| compound | symmetry | method | result |
|---|---|---|---|
| rock-salt zirconium nitride | Fm-3m | DFT-r2SCAN | unit cell volume 96.57 Å³; number of formula units Z 4 |
| triclinic Ta2N2SO | P-1 | DFT-PBEsol | cell volume 144.4 Å³; number of atoms in the cell 12 |
| orthorhombic HgF2·H2O | Pnma | r²SCAN+rVV10 | unit cell volume 247.0 Å³; number of formula units Z 4 |
| tetragonal TiNbO4 | I-4m2 | vdW-DF | unit cell volume (12 atoms) 155.3 Å³ |
| orthorhombic ordered Rb0.5K0.5C | Pmmn | DFT-PBEsol | conventional cell volume 200.4 Å³; number of atoms in the cell 8 |
| trigonal CoFe | P-3m1 | MEAM (force field) | cell volume (4 atoms) 45.62 Å³ |
| trigonal Ga6P3As2Sb | P3m1 | GFN1-xTB (tight binding) | cell volume (12 atoms) 287.9 Å³ |
| MgPd2Ag | P4/mmm | HSE12s | conventional cell volume (4 atoms) 63.94 Å³ |
| trigonal Fe4Co5Ge3 | P3m1 | DFT-r2SCAN | unit cell volume (12 atoms) 137.9 Å³; volume per atom 11.49 Å³ |
| tetragonal Hf3Cu5 | P4/mmm | DFT-r2SCAN | cell volume (Z = 1) 121.9 Å³; volume per atom 15.24 Å³ |
| gamma-indium monoselenide | R3m | PBE+D3(BJ) | volume of the unit cell (hexagonal axes, 12 atoms) 351.9 Å³ |
| tetragonal CaPtAl2Si | I4mm | DFT-r2SCAN | unit-cell volume (10 atoms) 185.0 Å³ |